First-principles data

Formula  Symmetry  Theory  m$_{h}$* (13° from c) [m_e]  b-axis hole mass m$_{h}$,b [m_e]  Hole effective mass m$_{h}$* at 13° from the (100) normal [m_e]
ordered Sr$_{3}$BiSb$_{0.5}$P$_{0.5}$  P2$_{1}$/c, monoclinic  r2SCAN+rVV10  0.89  2.3  4.3